{"compound": "melt-quenched amorphous (In2O3)0.55(Ga2O3)0.45", "method": "r²SCAN+rVV10", "remark": "a learned potential made the glass", "mass density (ρ) [g cm⁻³]": 6.32}
{"compound": "melt-quenched amorphous 80SiO2·20TiO2", "method": "r²SCAN+rVV10", "remark": "a learned potential made the glass", "mass density (ρ) [g cm⁻³]": 2.435, "elastic modulus [GPa]": 63.562, "average cation coordination number": 4.074, "mean bond length ⟨d⟩ [Å]": 1.665, "formation energy per atom (E_form) [eV/atom]": -3.019}
{"compound": "GaAlN2", "space_group": "R3m", "method": "r²SCAN", "calculated density [g cm⁻³]": 4.75, "energy relative to competing phases [meV per atom]": 21, "E_coh [eV/atom]": 5.12}
{"compound": "Zr8ZnN4", "space_group": "I4/m", "method": "r²SCAN", "calculated density [g cm⁻³]": 6.71, "energy relative to competing phases [meV per atom]": 75, "E_coh [eV/atom]": 6.34, "DOS at the Fermi level [per eV per atom]": 0.59}
{"compound": "Li5Ni2P3O12", "space_group": "P-1", "method": "r²SCAN+U", "calculated density [g cm⁻³]": 3.16, "energy relative to competing phases [meV per atom]": 59}
{"compound": "Ni3PdMn3Fe7", "space_group": "P4mm", "method": "GGA-PBEsol", "remark": "doubtful", "calculated density [g cm⁻³]": 9.089, "average distance from each atom to its closest neighbor [Å]": 2.464, "lattice parameter a [Å]": 2.488, "lattice parameter c [Å]": 24.75, "mean distance d_avg of the 12 nearest atoms from the Mn site [Å]": 2.465}
{"compound": "Ba2CoO4", "space_group": "Pnma", "method": "r²SCAN", "calculated density [g cm⁻³]": 5.62, "energy relative to competing phases [meV per atom]": -11, "E_coh [eV/atom]": 5.17}
{"compound": "melt-quenched amorphous Ge46S54", "method": "r²SCAN+rVV10", "remark": "a learned potential made the glass", "mass density (ρ) [g cm⁻³]": 3.47}